At the DFT (r2SCAN) level, BaCu9Sn4 [I4/mcm] shows a B_0 of 100 GPa. At the DFT (r2SCAN) level, TlSbF4 [C2] shows a B_0 of 19 GPa. At the r2SCAN+rVV10 level, K3CeBi3Se8 [R-3m] shows a B_0 of 32 GPa. At the PET-OMAD-S (machine-learned potential) level, Ta₃Ag [Pm-3n, no. 223] shows a B_0 of 186 GPa. At the DFT (r2SCAN) level, Ba₂RhSn₆ [P-3m1, no. 164] shows a B_0 of 39 GPa. At the r2SCAN+U level, CoGeNb₂O₈ [C2/m, no. 12] shows a B_0 of 198 GPa. At the DFT (PBEsol) level, Ca₂Ir₄ZnSi₃ [P-4m2, no. 115] shows a B_0 of 163 GPa. According to HSE06+D3(BJ), Ga₂Si₄O₁₁ [P-1, no. 2] has a B_0 of 66 GPa.